{"formula": "ThUCl8", "sg": "I-4, No. 82", "xc": "r²SCAN+U", "calculated band-gap energy [eV]": 1.64}
{"formula": "CaCoSi2O6 pyroxene", "xc": "derived from harmonic phonons (r²SCAN+U, with PBEsol+U's Born charges)", "r2SCAN+U lattice heat capacity per unit volume at 298 K in the harmonic approximation [MJ/(m³·K)]": 2.51}
{"formula": "GaAlN2", "sg": "P3m1, No. 156", "case": "(0001) plane strained biaxially by +1.2%", "xc": "r²SCAN+D3(BJ)", "conduction-band effective mass [m_e]": 0.24}
{"formula": "RbNa2AuSi4", "sg": "I4/mcm, No. 140", "xc": "r²SCAN+rVV10", "atomic volume [Å³ per atom]": 27.9}
{"formula": "ZrS", "sg": "P4/nmm", "case": "(001) surface, 21.4 Å film", "xc": "DFT-PBE", "remark": "doubtful: it includes the strain energy of another functional's geometry", "surface formation energy [J/m2]": 0.22}
{"formula": "RbSr2LaF8", "sg": "I4/mmm, No. 139", "case": "temperature: 300", "xc": "Boltzmann equation in PET-MAD, on a structure that the potential relaxed and DFT didn't", "average lattice thermal conductivity at 300 K from the Boltzmann transport equation with a machine-learned potential [W m⁻¹ K⁻¹]": 3.91, "highest principal lattice thermal conductivity at 300 K from the Peierls–Boltzmann equation with a machine-learned force field [W m⁻¹ K⁻¹]": 4.02, "min. principal κL (300 K, BTE, MLIP) [W m⁻¹ K⁻¹]": 3.85, "max-to-min anisotropy ratio of the phonon thermal conductivity at 300 K from BTE calculations with a machine-learned force field": 1.04, "average isotopically pure lattice thermal conductivity at 300 K (BTE, machine-learning potential) [W m⁻¹ K⁻¹]": 3.91, "average phonon broadening relative to mode frequency at 300 K from the BTE with a machine-learning force field [%]": 3.5}
{"formula": "Nd2Cd4Sb2As3", "sg": "R-3m", "xc": "DFT-r2SCAN", "ΔHf [eV/atom]": -0.68}
{"formula": "Mn2BeB2", "sg": "Immm, No. 71", "xc": "DFT-r2SCAN", "calculated band-gap energy [eV]": 0.00}
{"formula": "La2RhAu", "sg": "Amm2, No. 38", "xc": "DFT-r2SCAN", "theoretical density [g cm⁻³]": 9.32, "atomization energy per atom [eV/atom]": 5.02, "DOS at EF [per eV per atom]": 0.60}
{"formula": "rock-salt MgS", "case": "+4.5% shear deformation between [110] and [001]", "xc": "DFT-PBEsol", "Voigt–Reuss–Hill shear modulus [GPa]": 54.84, "VRH-averaged elastic modulus E [GPa]": 133.4, "strain-induced change in total energy [meV/atom]": 5.994, "tangential stress [GPa]": 2.439, "Hill-averaged Poisson ratio": 0.217}
{"formula": "cubic perovskite EuTiO3", "xc": "DFT-PBE", "maximum local spin moment [μ_B]": 6.497}
{"formula": "MoBrF2", "sg": "Immm, No. 71", "xc": "r²SCAN+rVV10", "net magnetization [μB/atom]": 0.75}